Compound & Theory & Calculated band gap E_g of Si0.25Ge0.75 [eV] \\
\hline
Si1−xGex (x = 0.75)/Si1−xSnx (x = 0.125) interface grown on Si0.25Ge0.75(001) & HSE06 + spin-orbit coupling & 0.925 \\